Simulation summary

r²SCAN+rVV10 predicts that C₁₀H₂₆Cl₂N₆NiO₈ in No. 2 has an electron m* at 13° relative to [110] of 2.5 m0, an electron mass 10° off the ab-plane normal of 4.1 m0 and an electron m* at 7° relative to [11̄0] of 11 m0.

r²SCAN + SOC predicts that hole-type charge carriers in BiNbO₄ in No. 88 has a thermopower S with 1e+18 carriers/cm³ at 900 K of 783 uV/K, a thermopower S with 1e+19 carriers/cm³ at 900 K of 584 uV/K, a thermopower S with 1e+20 carriers/cm³ at 900 K of 386 uV/K and a thermopower S with 1e+21 carriers/cm³ at 900 K of 191 uV/K.

DFT-HSE06 predicts that Li on Ga's site next to interstitial F in wurtzite GaN in P63mc (remark: Li_Ga–F_i can rearrange into a lower defect; shallow levels aren't counted) has a lowest stable charge state of -3 e.

r²SCAN+rVV10 predicts that C₉H₁₅NO₃ in No. 4 has a distance to the convex hull of 179 meV per atom, a cohesive energy of 4.49 eV per atom and a D_calc of 1.34 g cm⁻³.